DFT results

* ZnHgSeTe (#160): GGA-PBEsol cell volume V (hexagonal axes) 340.2 Å³, number of formula units Z 3
* AgAl5S8 (P-42m): r2SCAN+rVV10 cell volume (Z = 1) 297.8 Å³, volume per atom 21.27 Å³
* RhCo₂Zr₃ (#65): r2SCAN meta-GGA unit-cell volume (12 atoms) 203.6 Å³, volume per atom 16.97 Å³
* Bi₂CaS₄ (#63): r2SCAN+rVV10 cell volume 697.8 Å³, number of atoms in the cell 28
* GaInSc₂N₄ (#38): r2SCAN meta-GGA unit-cell volume 224.3 Å³, number of formula units Z 2, volume per atom 14.02 Å³
* FePd₃ (#12): MACE-MPA-0 (machine-learned potential) unit-cell volume 118.7 Å³, number of formula units Z 2
* Ru₃Mo (#25): PET-OMAD-S (machine-learned potential) volume of the unit cell (Z = 1) 55.12 Å³
* Al₂Ba₂Ge₂P (#12): r2SCAN meta-GGA cell volume (14 atoms) 376.0 Å³, volume per atom 26.86 Å³
* AlGaCo₃Mn (#156): r2SCAN meta-GGA conventional cell volume 69.96 Å³, number of formula units Z 1, volume per atom 11.66 Å³
* MoO₅P (#85): r2SCAN+U cell volume V 164.4 Å³, number of atoms in the cell 14
* BiNa₂Cs (#164): r2SCAN meta-GGA cell volume V 315.1 Å³, number of atoms in the cell 8, volume per atom 39.39 Å³
* Zn3BeTe4 (Cmcm): r2SCAN+rVV10 unit cell volume 893.4 Å³, number of atoms in the cell 32
* ZnO (F-43m): DFT-LDA volume of the conventional unit cell 91.37 Å³, number of formula units Z 4
* AlZnCuTi (#47): GGA-PBEsol conventional cell volume 56.09 Å³, number of formula units Z 1
* ScYSi2O7 (C2): r2SCAN meta-GGA unit cell volume 267.4 Å³, number of atoms in the cell 22
* NiSrSeO₆ (#149): PET-MAD-S 1.6 (machine-learned potential) volume of the unit cell 110.9 Å³, number of formula units Z 1
* ZnCu₄Ti₃ (#123): r2SCAN meta-GGA cell volume 110.3 Å³, number of atoms in the cell 8
* 3R delafossite CuYO₂: r2SCAN+U unit cell volume (hexagonal axes, Z = 3) 184.2 Å³
* Pb3Sn2Se2Te3 (R3m): HSE06 hybrid DFT unit cell volume (hexagonal axes) 943.9 Å³, number of atoms in the cell 30
* WOsHfSe₆ (#1): HSE06+D3 cell volume 178.8 Å³, number of atoms in the cell 9
* BiSbSi₂O₇ (#5): MACE-MPA-0 (machine-learned potential) unit cell volume 308.4 Å³, number of formula units Z 2, volume per atom 14.02 Å³
* NbZrSiGe (#25): DFT-LDA cell volume 133.6 Å³, number of atoms in the cell 8
* AsSeCl (#11): HSE06+D3(BJ) unit-cell volume 141.4 Å³, number of atoms in the cell 6, volume per atom 23.57 Å³
* AlCdLu (#187): r2SCAN meta-GGA unit cell volume (Z = 2) 129.5 Å³
* SnGeO₄ (#44): rigid-ion Morse (force field) cell volume 511.5 Å³, number of atoms in the cell 48
* Hg₂Zn₂SSeTe₂ (#35): Stillinger-Weber (force field) unit cell volume 435.0 Å³, number of formula units Z 2, volume per atom 27.19 Å³
* Ge2STe3 (Cm): rVV10 cell volume 394.7 Å³, number of formula units Z 2
* InAu (#141): PET-MAD-S 1.6 (machine-learned potential) unit cell volume (Z = 4) 159.2 Å³
* GaAuS₂ (#122): vdW-DF3-opt2 unit cell volume (16 atoms) 341.3 Å³, volume per atom 21.33 Å³
* Al₃ScC₂O₂ (#166): r2SCAN meta-GGA unit cell volume (hexagonal axes, 24 atoms) 260.2 Å³
* NaAcPo2 (R-3m): PET-MAD-S 1.6 (machine-learned potential) cell volume (hexagonal axes) 461.6 Å³, number of atoms in the cell 12, volume per atom 38.46 Å³
* Ba₃Na₂O₄ (#164): r2SCAN+rVV10 cell volume (9 atoms) 166.3 Å³, volume per atom 18.48 Å³